Calculated properties

We ran PBEsol+DMFT on TiCo2P2 in I4/mmm, no. 139 (using the ZrCo2P2 cell parameters) and found that its Sommerfeld coefficient γ is 21.100 mJ/(mol K²). We ran PBEsol+DMFT on BaNi2Cd in R-3m and found that its Sommerfeld coefficient γ is 8.068 mJ/(mol K²). When Sr2Ir3Rh in R-3m, no. 166 is calculated with PBEsol+DMFT, the Sommerfeld coefficient γ is 15.858 mJ/(mol K²). When SnFe3 in Pm-3m is calculated with PBEsol+DMFT, the Sommerfeld coefficient γ is 119.60 mJ/(mol K²).